## Mg2CrRh5B2 (space group P4/mbm, No. 127), (110) surface, top layer half a plane of Cr, then MgRh2
DFT (r2SCAN) results
mean tensile surface stress (τ11 + τ22)/2: 2.2 N/m

## Ti2Ni4Cu3 (space group P-3m1, No. 164)
DFT (r2SCAN) results
average volume of titanium atoms by Bader partitioning: 9.2 Å³
average volume of nickel atoms by Bader partitioning: 12.9 Å³
average volume of copper atoms by Bader partitioning: 12.1 Å³

## RaSrAs6 (space group Cm, No. 8)
r²SCAN+rVV10 results
cell volume per atom: 27.2 Å³/atom

## zinc-blende indium monoantimonide, substitutional zinc on the indium site, in the growth that favours it most
r²SCAN+rVV10 with HSE06 band edges results
E_f(q = 0, EF = E_VBM): 0.34 eV
E_f(q = -1, EF = E_VBM): 0.36 eV

## Cu2CdGeTeSe3 (space group Cm), Se vacancy, site 4b at 0.35 0.27 0.22, in the growth that favours it most
r²SCAN+rVV10 with HSE06 band edges results
remark: further charges may be stable
E_f(q = 0, EF = E_VBM): 1.71 eV

## LaSnGe (space group Cmcm, No. 63)
DFT (r2SCAN) results
number of 5p electrons per tin atom in filled states: 2.5
occupied Sn 5p band center relative to the Fermi level: -2.46 eV
number of 4s electrons per germanium atom in filled states: 1.3
occupied Ge 4s band center relative to the Fermi level: -8.42 eV
number of 4p electrons per germanium atom in filled states: 2.7
occupied Ge 4p band center relative to the Fermi level: -2.65 eV

## C16H10ClN3O2Zn (space group P21/m)
r²SCAN+rVV10 results
elastic stiffness constant C11: 37.9 GPa
elastic stiffness constant C12: 19.9 GPa
elastic stiffness constant C13: 15.9 GPa
elastic stiffness constant C22: 138 GPa
elastic stiffness constant C23: 11.5 GPa
elastic stiffness constant C33: 21.6 GPa

## C22H40N14S4 (space group P-1, No. 2)
hybrid DFT (HSE06) results
calculated direct gap Eg^dir: 3.89 eV
calculated band-gap energy (incl. SOC): 3.87 eV